Calculated properties

Formula, Space group, Case, Method, Remark, Result
Sr3Zn11, Immm, -, r²SCAN, -, formation energy -0.21 eV per atom
Na2LiNbS4, P-42m, -, r²SCAN, -, static dielectric constant 3.4
Fe2InSi, P4/mmm, on the lattice of Fe2AlSi, MACE-MPA-0 (machine-learned potential), -, elastic constant C44 189.3 GPa; Poisson's ratio (Hill average) 0.320; longitudinal speed of sound in a polycrystal 7.625 km/s; transverse speed of sound in a polycrystal 3.921 km/s; elastic Debye temperature 590.5 K
ZnSeO3, Pnma, "point defect Cl(O), site 8d at 0.19 0.08 0.37, in the growth that favours it most", r2SCAN with HSE06 band edges, -, formation energy with Fermi level at valence band top (charge +1) -0.02 eV; formation energy with Fermi level at valence band top (charge 0) 3.00 eV; formation energy with Fermi level at valence band top (charge -1) 6.81 eV
Sc5As4S, I4/m, -, r²SCAN, -, calculated band gap 0.00 eV
LiNbO2, R3m, "(01-111) surface, ending in O over Nb", r²SCAN, -, work function 2.83 eV
Ce2HfGeN5, Cmc21, -, r²SCAN, -, calculated band gap 0.00 eV
BaSb2 (001) surface, P21/m, "Sb-terminated, with Sb beneath and, on the other side, Ba-terminated, with Sb beneath", r2SCAN+rVV10, -, mean surface energy 0.87 J/m²; mean tensile surface stress averaged over directions 0.3 N/m
Ba(O2)3, C2/c, -, r2SCAN shifted to the HSE06 gap, -, calculated onset above band gap 0.02 eV; onset of direct absorption at 10 per μm 0.69 eV
Mo0.25W0.75Te2/HfSe2 van der Waals heterostructure, -, -, HSE06 with r2SCAN's spin-orbit shift, "unreliable, as it has next to no gap", calculated lower sheet's gap 1.13 eV; calculated upper sheet's gap 1.22 eV
YHfNi2P2, P63/mmc, -, r²SCAN, -, bulk modulus 160 GPa
LaZnGe, P-6m2, -, r²SCAN, -, plasma frequency 3.41 eV; rms Fermi velocity 4.31 ×10⁵ m/s; resistivity times mean free path 19.1 ×10⁻¹⁶ Ω m²; lowest plasma frequency 2.97 eV; highest plasma frequency 3.61 eV; resistivity times mean free path along best axis 18.2 ×10⁻¹⁶ Ω m²
Zn2Sc2Zr, I4/mmm, -, GGA-PBEsol, -, lowest optical phonon at the zone centre (negative if imaginary) 99.24 cm⁻¹; resistivity from phonons at 300 K (in the basal plane) 40.85 μΩ cm; resistivity from phonons at 300 K (along c) 65.05 μΩ cm; electrons' mean free path at 300 K 3.781 nm
R-3c Ga2O3(01-12) on P21/m ZrSe3(001), -, -, r2SCAN+rVV10, -, work of separation 0.419 J/m²; shortest distance across 2.91 Å; interface dipole 0.654 eV
LiSn(NH2)3, P21/c, -, r2SCAN+rVV10, -, mean Bader charge (Li) 0.89 e; mean Bader charge (Sn) 1.13 e; mean Bader charge (N) -1.36 e; mean Bader charge (H) 0.35 e
BiSbAsTe3SI, Pm, -, rev-vdW-DF2, -, formation energy -0.19 eV per atom
ordered Mg2Hf0.75Zr0.25Pb, I4/mmm, -, HSE, -, calculated band gap 0.00 eV
SiN2, Pa-3, -2.4% biaxial strain in the (001) plane, r²SCAN, -, static dielectric constant 10.2
Y2RuCu, P4/mmm, -, r²SCAN, -, "electrons per atom (filled shells, Y 4d) 2.1; band centre from the Fermi level (filled shells, Y 4d) -2.11 eV; electrons per atom (filled shells, Ru 4d) 7.5; band centre from the Fermi level (filled shells, Ru 4d) -1.87 eV; electrons per atom (filled shells, Cu 3d) 9.7; band centre from the Fermi level (filled shells, Cu 3d) -3.16 eV"
"F-43m GaSb(100) on P-4m2 CdZnTe2(001) [zincblende (100)], fit 4", -, -, r2SCAN+rVV10, -, shortest distance across 2.59 Å
Ag2HgGeS4, Pc, -, HSE06 + SOC, -, undoped Seebeck coefficient (900 K) -690 μV/K
AlSi3C3N, Pmn21, -, r²SCAN, -, shear modulus 181 GPa; Young's modulus 427 GPa
Ag5BiO4, P21/c, -, r²SCAN, -, field gradient Vzz (Bi) -26.9 ×10²¹ V/m²; field gradient's asymmetry (Bi) 0.35; quadrupole coupling size (Bi) 274 MHz; highest NQR line (Bi) 45.3 MHz
GeSi2, P-3m1, at 1.5 GPa, WC, -, calculated band gap 0.39 eV